Computed values

Q: What does r2SCAN give for Sr2LaTa3O11 (Immm) (remark: has imaginary modes; without LO-TO splitting)?
A: The top zone-centre optical mode is 859 cm^-1.

Task: estimate the r2SCAN+SOC result for holes in monoclinic Li2ZrO3 (C2/c).
Answer: 300 K Seebeck coefficient when doped to 1e+18 carriers per cubic centimeter 668 uV/K, 300 K Seebeck coefficient when doped to 1e+19 carriers per cubic centimeter 472 uV/K, 300 K Seebeck coefficient when doped to 1e+20 carriers per cubic centimeter 285 uV/K and 300 K Seebeck coefficient when doped to 1e+21 carriers per cubic centimeter 151 uV/K

Q: What does r2SCAN give for Pd8SnBi2 (Immm)?
A: The enthalpy of formation is -0.3 eV atom⁻¹.

Q: What does HSE06+SOC give for negative charge carriers (e⁻) in monoclinic Sr2Mg2P3 (C2/m)?
A: The 300 K Seebeck coefficient when doped to 1e+18 carriers per cubic centimeter is -494 uV/K, the 300 K Seebeck coefficient when doped to 1e+19 carriers per cubic centimeter is -299 uV/K and the 300 K Seebeck coefficient when doped to 1e+20 carriers per cubic centimeter is -129 uV/K.

Q: What does PBEsol give for hexagonal Ti2MoB6 (P6/mmm)?
A: The c33 is 472.1 GPa, the c44 is 250.5 GPa, the Poisson's ratio νH in the Hill approximation is 0.169, the polycrystalline longitudinal elastic wave velocity vl is 10.44 km s⁻¹, the transverse wave speed cT in a polycrystalline solid is 6.589 km s⁻¹ and the Debye temperature (elastic) is 1062 K.

Q: What does r2SCAN+rVV10 give for Cs2VSe2S (C2/m)?
A: The m*_DOS (electrons) is 3.7 mₑ, the electron effective density of states (Nc) at 300 K is 1.8e+20 per cm³, the energy separation between the two lowest conduction bands is 0.42 eV, the hole effective mass mh* is 5.8 mₑ, the hole DOS mass mdh is 8.9 mₑ and the hole effective density of states (Nv) at 300 K is 6.7e+20 per cm³.

Q: What does r2SCAN give for orthorhombic Sc4IrGe8 (Pmm2)?
A: The real part of the dielectric function at 633 nm is 0.45 and the absorptive part ε2 of the complex permittivity for 633 nm light is 21.

Task: estimate the SCAN+rVV10 result for tetragonal BeCdO2 (I-42d) (ε_[100] = -2%, uniaxial).
Answer: strain-induced change in total energy 1.816 meV per atom and uniaxial stress (+ tensile, − compressive) -2.631 GPa

Task: estimate the r2SCAN result for Y2GeMoO8 (I-4).
Answer: volume 12 Å3/atom

Task: estimate the r2SCAN result for orthorhombic Ag14InSb (Amm2).
Answer: plasma frequency 5.32 eV, r.m.s. Fermi speed 9.07 ×10⁵ m/s, interconnect figure of merit ρλ 16.8 ×10⁻¹⁶ Ω m², ωp,min 4.97 eV, largest intraband plasma frequency 5.64 eV and electrical resistivity times electron mean free path (ρ·λ) for transport along the best axis 15.5 ×10⁻¹⁶ Ω m²

Task: estimate the r2SCAN+U result for monoclinic ZnFe3(P2O7)2 (P21/c).
Answer: K/G 2.65, speed of longitudinal sound waves 6.36 km s⁻¹, transverse sound velocity 3.19 km s⁻¹, Debye sound velocity vD 3.57 km s⁻¹, Debye temperature TD 481 K and minimum lattice contribution to the thermal conductivity 1.4 W/(m K)

Task: estimate the r2SCAN result for Sr2Mn3ZnGe4 (P-4m2).
Answer: mass density 5.70 g/cm3, decomposition energy ΔEd (compound minus competing phases) 6 meV per atom, crystal binding energy relative to isolated atoms 3.52 eV atom⁻¹ and total density of states (TDOS) at EF 0.34 per eV per atom